PBEsol+DMFT predicts that Al incorporated on the Ni sublattice in Ni1 Si1 Zr1 (space group P4/nmm) (1 in 8) has a largest persistent d-electron local moment in the paramagnet of 0.095 Bohr magnetons and a largest instantaneous d-shell magnetic moment of 0.999 Bohr magnetons.

r²SCAN gives Mo2Fe6P3 (space group Pmmn) a principal EFG component V_zz at the Mo site of -2.82 ×10²¹ V/m², a (V_xx − V_yy)/V_zz at the Mo site of 0.20, a magnitude of C_Q(Mo) of 1.50 MHz and a highest NQR transition frequency for Mo of 0.447 MHz.

r2SCAN+rVV10 gives As4 Ba2 Pa1 Pm1 (space group P2/m) a m_e* of 0.36 m_0.

r2SCAN+rVV10 predicts that C12H24CdN10O10 (space group P-1) has an E_hull of 164 meV/atom, a crystal binding energy relative to isolated atoms of 4.47 eV atom⁻¹ and a D_calc of 1.94 g/cc.

r2SCAN+rVV10 gives a-Zr21.1Al10Y5.9O56.7N6.3 (remark: a learned potential made the glass) an amorphous limit of thermal conductivity (Cahill–Pohl) at 300 K of 1.1 W/(m·K), a Cahill-Pohl minimum thermal conductivity at high temperature of 1.4 W/(m·K), a longitudinal elastic wave speed of 6.30 km s⁻¹ and a transverse sound velocity of 3.31 km s⁻¹.

HSE gives Co1 F3 O1 (space group C2/m) a theoretical band gap E_g of 2.78 eV.

r²SCAN predicts that Ca3SnTe4 (space group Pm-3m) has a m_e* of 0.10 m_0.

r²SCAN gives the (110) face of Os2 Sc1 Zr1 (space group Fm-3m) a surface formation energy of 2.53 J m-2.

r²SCAN gives HfZrNiSi2 (space group C2/m) a plasma frequency ω_p of 2.91 eV, a root-mean-square Fermi velocity of 2.80 ×10⁵ m/s, a ρ·λ of 19.4 ×10⁻¹⁶ Ω m², a minimum plasma frequency of 2.66 eV, a highest plasma frequency ω_p in any direction of 3.20 eV and an electrical resistivity times electron mean free path (ρ·λ) for transport along the best axis of 16.7 ×10⁻¹⁶ Ω m².

r²SCAN gives La1 Pt2 Si1 Sn1 (space group P4/nmm) a Pt–Si nearest-neighbor distance of 2.38 angstrom, a Pt–Sn nearest-neighbor distance of 2.77 angstrom and a La–Pt nearest-neighbor distance of 3.29 angstrom.

r²SCAN gives the (111) face of Heusler ScPt2Sn (outermost layer a half layer of Sn, subsurface Pt) a scalar surface stress ½ Tr f (positive if tensile) of 1.9 N/m.

r²SCAN predicts that Ca3Ge (space group Cmcm) has an elastic modulus c11 of 61.6 GPa, an elastic modulus c12 of 21.3 GPa, an elastic modulus c13 of 17.0 GPa, an elastic modulus c22 of 35.5 GPa, an elastic modulus c23 of 14.8 GPa and an elastic modulus c33 of 58.1 GPa.

r²SCAN predicts that scandium sesquisulfide (Sc2S3) (space group R-3) (at 300 K) has a κ_L of 5.8 W/(m·K), a lattice contribution to thermal conductivity in the isotopically pure limit of 5.8 W/(m·K), a lattice thermal conductivity at a grain size of 100 nm of 3.6 W/(m·K), a lattice contribution to the thermal diffusivity of 3.4 mm²/s, a volumetric heat capacity at constant volume of 1.71 MJ/(m³ K) and a heat-capacity-weighted anharmonic linewidth (% of frequency) of 1.4.

r2SCAN+rVV10 gives Np1 S4 Tl5 (space group C2/m) a volume magnetization μ_0M of 0.16 T and a spin polarisation at the Fermi level of 49 %.

optB88-vdW predicts that As1 Cu3 S2 Se2 (space group Cmm2) (1 + 1 superlattice) has an electronic density of states near the Fermi level (within about 0.4 eV) of 0.447 states/eV per atom.

HSE gives RbCaBrCl2 (space group P4/mmm) a theoretical min. direct gap of 6.17 eV and a theoretical band gap in the presence of spin-orbit coupling of 5.84 eV.

HSE gives the (100) face of Al1 Pt2 Sc3 (space group Immm) (7.1 Å film) (remark: doubtful: it includes the strain energy of another functional's geometry) a surface formation energy of 1.43 J m-2.

SG4 gives the (100) face of Pd1 Zn3 (space group I4/mmm) (9.4 Å film) a work function of 4.30 eV.

r²SCAN predicts that Ba2Zn4InGa3 (space group P-4m2) has an unscreened intraband plasma energy of 5.28 eV, an unscreened plasma energy (minimum over polarisation directions) of 4.62 eV, a lowest bulk plasmon energy of 11.10 eV, a Q_LSP (−ε′/ε″) at 633 nm of 0.02, a solar absorptance α_s (opaque) of 39 % and a daylight transmission at 10 nm thickness of 26 %.

r2SCAN+rVV10 predicts that Cmcm ZrSi2(010) on P4/mmm TlAlF4(001) (remark: this method failed a lab check: work of separation) has a work of separation per unit area of 0.409 J m-2.

r²SCAN predicts that In4 Pt3 Rh1 Sr2 (space group P-4m2) has a modulus of elasticity in shear of 18.1 GPa, an elastic modulus (E) of 50.9 GPa, a Poisson's coefficient ν of 0.41, a D_calc of 9.57 g/cc, a modulus of hydrostatic compression of 89.2 GPa and a universal anisotropy index A^U of 0.24.

r2SCAN+rVV10 predicts that I-42d CdSnAs2(100) on I-42d CuAlTe2(001), fit 2 (remark: not checked against measurements) has a valence-band edge of CdSnAs2 above that of CuAlTe2 of -0.52 eV and a conduction-band edge of CdSnAs2 above that of CuAlTe2 of -2.08 eV.

r²SCAN predicts that Pb3Si2O7 (space group R-3c) has a theoretical min. direct gap of 3.11 eV and a theoretical band gap in the presence of spin-orbit coupling of 3.03 eV.

HSE predicts that Cu1 Ga1 Te4 Zn2 (space group I-42m) (+1.6% biaxial strain in the (100) plane) has a theoretical min. direct gap of 1.555 eV, a strain energy per atom of 3.061 meV/atom and a mean in-plane stress σ_∥ (positive = tensile) of 1.059 GPa.